1. BaSb2Se4 in P21/c, Se on Sb's site, site 4e at 0.01 0.51 0.36: r2SCAN+rVV10 with HSE06 band edges (remark: further charges may be stable) ε(+1/-1) − Ev 0.68 eV, Ec − ε(+1/-1) 0.96 eV
2. Sc2(CN2)3 in R-3c, hydrogen at an interstitial site: hybrid DFT (HSE06) ε(+1/-1) − Ev 2.94 eV, Ec − ε(+1/-1) 1.73 eV